First-principles data

Formula & Space group & Case & Theory & Remark & Result \\
\hline
Y$_{6}$RhSn$_{2}$ & P$\bar{6}$2m & - & r2SCAN meta-GGA & metallic, and in good metals electrons carry most of the heat & B/G 2.89; longitudinal acoustic velocity 4.00 km s⁻¹; shear wave velocity 1.95 km s⁻¹; average speed of sound 2.19 km s⁻¹; θ$_{Debye}$ 215 K; minimum phonon thermal conductivity 0.48 W/(m·K) \\
Sr$_{6}$AlIr$_{2}$O$_{12}$ & C2/m & - & r2SCAN meta-GGA & - & root-mean-square displacement of iridium atoms along a at 298 K 0.047 Å; u$_{rms}$(Ir) along b at 298 K 0.048 Å; root-mean-square displacement of iridium along the c axis at 298 K 0.053 Å; root-mean-square displacement of oxygen atoms along a at 298 K 0.090 Å; u$_{rms}$(O) along b at 298 K 0.090 Å; root-mean-square displacement of oxygen along the c axis at 298 K 0.087 Å \\
BaCu$_{2}$ThS$_{4}$(0 0 1) & C2/m & - & r2SCAN meta-GGA & - & E$_{surf}$ 0.4 J/m2 \\
AgZnMn$_{4}$Se$_{8}$ & F$\bar{4}$3m & temp. 300 K & r2SCAN meta-GGA & - & frequency at which the normalised accumulated lattice thermal conductivity reaches 50% 30 1/cm; frequency at which the normalised accumulated lattice thermal conductivity reaches 90% 93 1/cm \\
ZnIn$_{2}$Ga$_{9}$ & P4/mmm & - & r2SCAN meta-GGA & - & abs. cross section per particle volume (small sphere in water, 400–700 nm) 4.0 μm²/μm³; abs. cross section per particle volume (small sphere in water, 700–1350 nm) 1.0 μm²/μm³ \\
NaCP & Cm & under an applied pressure of 0.5 GPa & HSE06 hybrid DFT & - & cell volume per atom 22 Å^3/atom \\
Si$_{2}$Te & Cmcm & p-type transport & HSE06 + spin-orbit coupling & - & 900 K Seebeck coefficient when doped to 1e+18 carriers per cubic centimeter -20 μV/K; 900 K Seebeck coefficient when doped to 1e+20 carriers per cubic centimeter 109 μV/K; 900 K Seebeck coefficient when doped to 1e+21 carriers per cubic centimeter 64 μV/K \\
Sr2RhPt & Amm2 & - & r2SCAN meta-GGA & - & ω$_{p}$ 3.17 eV; rms Fermi velocity ⟨v_F²⟩^(1/2) 4.42 ×10⁵ m/s; ρλ 23.2 ×10⁻¹⁶ Ω m²; lowest plasma frequency ω$_{p}$ 2.23 eV; highest plasma frequency ω$_{p}$ in any direction 4.08 eV; resistivity × MFP along the best axis 13.0 ×10⁻¹⁶ Ω m² \\
SrPd$_{2}$Ga$_{5}$ & Immm & - & r2SCAN meta-GGA & - & real dielectric function ε$_{1}$(633 nm) -13; imaginary part of the dielectric function at 633 nm 24 \\
R$\bar{3}$m PtCoO$_{2}$(0001) grown on P$\bar{1}$ Mg$_{2}$V$_{2}$O$_{7}$(010) & - & - & r2SCAN+rVV10 & - & minimum interfacial distance 1.97 Å; dipole potential step across the interface -0.313 eV \\
Cs$_{2}$BeGeTe$_{4}$ & Fddd & - & r2SCAN+rVV10 & - & electric field gradient V$_{zz}$ at Te 51.3 ×10²¹ V/m²; EFG asymmetry parameter η at the Te site 0.39 \\
Mo$_{6}$CrRe$_{2}$C$_{9}$ & P$\bar{6}$2m & - & r2SCAN meta-GGA & - & net magnetization 0.0 μ_B/atom \\
Hf$_{3}$TiPd$_{2}$ & P4mm & - & r2SCAN meta-GGA & - & elastic constant C$_{11}$ 237 GPa; elastic constant C$_{12}$ 87.1 GPa; elastic constant C$_{13}$ 125 GPa; elastic constant C$_{33}$ 165 GPa; elastic constant C$_{44}$ 75.3 GPa; elastic constant C$_{66}$ 62.5 GPa \\
ZnNi(CN)$_{4}$(1 0 2) & P4$_{2}$/mcm & outermost layer N (out of CN), subsurface C (out of CN) and CN & r2SCAN meta-GGA & - & bulk CBM minus lowest unoccupied surface-state energy 0.17 eV; average surface stress (f$_{xx}$ + f$_{yy}$)/2 (positive in tension) 0.3 N/m \\
Cd2TeS & R3m & - & r2SCAN + spin-orbit coupling & - & VB spin splitting 0.00 meV; magnitude of the conduction-band spin splitting 0.00 meV; spin-splitting strength α in the conduction band 0.27 eV Å \\
MnAlO$_{3}$ & R$\bar{3}$ & - & r2SCAN+rVV10 & not the ground state & ΔH$_{f}$ -2.7 eV per atom \\
Sc2AlSi2 & P4/mbm & - & r2SCAN meta-GGA & - & net magnetization 0.0 μ_B/atom \\
Sr$_{3}$SiO & Pnma & - & r2SCAN + spin-orbit coupling & The undoped crystal's own electrons and holes change the coefficient by 10 μV/K or more up to 10¹⁸ per cm³ at 600 K and up to 10¹⁹ at 900 K, and the second set's often at heavier doping and lower temperature too. Those values hang on the gap, and on giving electrons and holes the same relaxation time. r2SCAN usually makes a gap too narrow. HSE06 gives these bands a gap of 0.71 eV & thermopower S (undoped, c direction, 300 K) 203 μV/K; thermopower S (undoped, c direction, 600 K) 78 μV/K; thermopower S (undoped, c direction, 900 K) 33 μV/K \\
Ge3As2P & C2/m & holes & r2SCAN + spin-orbit coupling & The undoped crystal's own electrons and holes change the coefficient by 10 μV/K or more up to 10¹⁸ per cm³ at 600 K and up to 10¹⁹ at 900 K, and the second set's often at heavier doping and lower temperature too. Those values hang on the gap, and on giving electrons and holes the same relaxation time. r2SCAN usually makes a gap too narrow. HSE06 gives these bands a gap of 0.98 eV & 900 K Seebeck coefficient when doped to 1e+18 carriers per cubic centimeter 95 μV/K; 900 K Seebeck coefficient when doped to 1e+19 carriers per cubic centimeter 356 μV/K; 900 K Seebeck coefficient when doped to 1e+20 carriers per cubic centimeter 198 μV/K; 900 K Seebeck coefficient when doped to 1e+21 carriers per cubic centimeter 50 μV/K \\
YZn$_{17}$Al & R3m & - & r2SCAN meta-GGA & - & free-carrier plasma energy without interband screening 4.66 eV; lowest plasmon energy ħω_pl 12.43 eV; negative of the ratio of the real to the imaginary part of the permittivity at 633 nm 0.38; solar-weighted absorptance of an optically thick sample 26 %; T$_{vis}$ of a 10 nm film 10 %; hyperbolic spectral bandwidth Δ(ħω) 0.00 eV \\
TiAl12 & Im-3 & - & r2SCAN meta-GGA & - & titanium 3d density of states at the Fermi energy per eV per titanium atom 2.51; aluminum 3p density of states at the Fermi energy per eV per aluminum atom 0.37 \\
Ag$_{3}$SnP$_{7}$ & P2$_{1}$/m & mobile electrons & r2SCAN + spin-orbit coupling & The undoped crystal's own electrons and holes change the coefficient by 10 μV/K or more up to 10¹⁹ per cm³ at 900 K, and the second set's often at heavier doping and lower temperature too. Those values hang on the gap, and on giving electrons and holes the same relaxation time. r2SCAN usually makes a gap too narrow. HSE06 gives these bands a gap of 1.09 eV & maximum power factor per unit relaxation time (PF/τ) for Seebeck magnitudes ≥ 100 μV/K at 300 K 7.6 ×10¹⁰ W/(m K² s) \\
Ba$_{2}$SiTe$_{2}$Se$_{2}$ & P2$_{1}$/m & temp. 300 K & r2SCAN+rVV10 & - & a-axis phonon thermal conductivity κ$_{ph}$ 0.96 W/(m·K); lattice thermal conductivity along the b axis 1.3 W/(m·K); κ$_{ph}$ ∥ c 1.1 W/(m·K) \\
In$_{4}$AsPSb$_{2}$ & I$\bar{4}$ & - & rSCAN & doubtful: it includes the strain energy of another functional's geometry & ΔH$_{f}$ -0.3 eV per atom \\